DFT results

| Compound | Symmetry | Functional | Remark | Result |
|---|---|---|---|---|
| GaVO3 | R3c | DFT (PBE) | - | volume of the unit cell (hexagonal axes) 306.3 Å³; number of formula units Z 6 |
| FeSi4P4 | P1 | SevenNet-l3i5 (machine-learned potential) | - | volume of the conventional unit cell (9 atoms) 143.9 Å³; volume per atom 15.99 Å³ |
| lithium superoxide (LiO2) | Pa-3 | BEEF-vdW | - | unit cell volume (Z = 4) 117.3 Å³ |
| SrCaSi | Pnma | r2SCAN meta-GGA | - | cell volume V 404.9 Å³; number of atoms in the cell 12 |
| NiPd2F8 | C2/m | r²SCAN+U | - | cell volume 269.7 Å³; number of atoms in the cell 22 |
| Ca2SrFeO6 | I4/m | r2SCAN meta-GGA | doubtful | unit cell volume 259.8 Å³; number of atoms in the cell 20; volume per atom 12.99 Å³ |
| CeOF | P63/mmc | DFT (PBEsol) | - | volume of the conventional unit cell (Z = 2) 78.08 Å³; volume per atom 13.01 Å³ |
| B2 TiOs | Pm-3m | BLYP | - | cell volume 30.74 Å³; number of atoms in the cell 2 |
| AgBiP2S6 | P-1 | DFT (PBEsol) | - | unit cell volume 436.2 Å³; number of atoms in the cell 20 |
| Cs2Cu2Cl2IBr | Amm2 | BEEF-vdW | - | cell volume 553.6 Å³; number of formula units Z 2 |
| ZrSi2O6 | C222 | DFT (PBEsol) | - | cell volume V (18 atoms) 308.7 Å³ |
| ZnGaSiAs3 | Cm | r2SCAN meta-GGA | - | volume of the conventional unit cell 263.2 Å³; number of atoms in the cell 12 |